DFT results

SOGGA predicts that tetragonal CaHgF₄ (P4/mmm, no. 123) has a conventional cell volume of 82.68 Å³ and a number of atoms in the cell of 6.

GFN1-xTB (tight binding) predicts that Ge (Ia-3) has a conventional cell volume of 361.1 Å³, a number of atoms in the cell of 16 and a volume per atom of 22.57 Å³.

r²SCAN predicts that 4H-Ag (P63/mmc) has a conventional cell volume (4 atoms) of 69.26 Å³.

PET-MAD-S 1.6 (machine-learned potential) gives orthorhombic CaCd₂S₃ (Cmmm, no. 65) a conventional cell volume (Z = 2) of 291.4 Å³.

PET-OMat-S (machine-learned potential) gives Ta4Re3 (I4/mmm) a conventional cell volume of 233.7 Å³ and a number of formula units Z of 2.

PET-OMAD-S (machine-learned potential) gives wolframite-type MgWO4 (P2/c) a conventional cell volume of 131.6 Å³ and a number of atoms in the cell of 12.

r2SCAN+rVV10 gives Mg2CdSeS2 (Cmc21) a conventional cell volume of 584.9 Å³ and a number of atoms in the cell of 24.

optB88-vdW predicts that tetragonal RbKNa₂Se₂ (P4mm, no. 99) has a conventional cell volume of 178.2 Å³ and a number of formula units Z of 1.